Simulation summary

At the DFT (LDA) level, triclinic C$_2$H$_4$FNS in P-1 shows a unit cell volume of 177.6 Å³, a number of atoms in the cell of 18 and a volume per atom of 9.868 Å³. At the hybrid DFT (HSE06) level, rhombohedral ScAuTe$_2$ in R-3m shows a conventional cell volume (hexagonal axes, 12 atoms) of 395.1 Å³ and a volume per atom of 32.93 Å³. At the hybrid DFT (HSE06) level, monoclinic LiGaSTe in Cc shows a conventional cell volume of 394.0 Å³ and a number of atoms in the cell of 16. At the PET-OMat-S (machine-learned potential) level, tetragonal Hf$_2$MoTiN$_4$ in I4/mmm shows a unit cell volume of 173.5 Å³ and a number of formula units Z of 2. At the r²SCAN+rVV10 level, triclinic Cs$_6$RbSiAs$_7$S$_{15}$ in P1 shows a volume of the conventional unit cell of 936.6 Å³ and a number of formula units Z of 1. At the r²SCAN+rVV10 level, hexagonal TiAs in P6$_3$/mmc shows a unit cell volume of 137.0 Å³ and a number of atoms in the cell of 8. At the DFT (LDA) level, tetragonal Cu$_2$InGaTe$_4$ in I-4 shows a cell volume of 445.0 Å³ and a number of atoms in the cell of 16. According to DFT (r2SCAN), rhombohedral Hf$_2$ZnN in R-3m has a cell volume (hexagonal axes) of 184.5 Å³ and a number of atoms in the cell of 12. At the PET-OMat-S+D3(BJ) (machine-learned potential) level, tetragonal Ba$_2$MgS$_2$I$_2$ in I4/mmm shows a cell volume V (14 atoms) of 436.9 Å³. At the DFT (PBEsol) level, monoclinic WO$_3$ in P2$_1$/c shows a volume of the unit cell of 217.1 Å³, a number of atoms in the cell of 16 and a volume per atom of 13.57 Å³. At the MACE-MPA-0+D3(BJ) (machine-learned potential) level, hexagonal RbCdSb in P6$_3$/mmc shows a volume of the unit cell (Z = 2) of 215.2 Å³ and a volume per atom of 35.86 Å³. At the DFT (r2SCAN) level, trigonal Li$_3$AcSb$_2$ in P-3m1 shows a cell volume (6 atoms) of 147.6 Å³. According to DFT (PBE), DyRu3B2 in P6/mmm has a cell volume (6 atoms) of 79.26 Å³. At the DFT (PBE) level, Sn2GeSi5 in Cm shows a conventional cell volume (16 atoms) of 390.9 Å³. According to DFT (r2SCAN), tetragonal LiMg$_3$InAl in P4mm has a cell volume V (6 atoms) of 123.5 Å³ and a volume per atom of 20.59 Å³. According to PBE+U, rhombohedral Fe$_3$Co$_3$O$_8$ in R-3m has a unit cell volume (hexagonal axes, 42 atoms) of 448.1 Å³. At the SevenNet-l3i5 (machine-learned potential) level, willemite-II Si3N4 in I-43d shows a conventional cell volume of 273.0 Å³ and a number of formula units Z of 4. At the r²SCAN+D3(BJ)-ATM level, C7H5N in Pc shows a cell volume (Z = 2) of 267.5 Å³. According to PET-OMat-S+D3(BJ) (machine-learned potential), monoclinic HfCl$_4$ in P2/c has a unit cell volume of 274.1 Å³, a number of formula units Z of 2 and a volume per atom of 27.41 Å³. At the hybrid DFT (HSE06) level, rhombohedral LaNiCuGa in R3m shows a cell volume V (hexagonal axes) of 229.3 Å³ and a number of formula units Z of 3. According to DFT (LDA), GaAlN2 in Pmn21 has a cell volume of 87.10 Å³ and a number of atoms in the cell of 8. At the MACE-MPA-0 (machine-learned potential) level, TiZr2N3 in P-3m1 shows a conventional cell volume of 68.18 Å³ and a number of atoms in the cell of 6. At the DFT (r2SCAN) level, tetragonal SrMnAsF in P4/nmm shows a volume of the conventional unit cell of 155.2 Å³, a number of atoms in the cell of 8 and a volume per atom of 19.40 Å³. At the MACE-MPA-0 (machine-learned potential) level, B2 CoAl in Pm-3m shows a unit cell volume of 23.16 Å³, a number of formula units Z of 1 and a volume per atom of 11.58 Å³.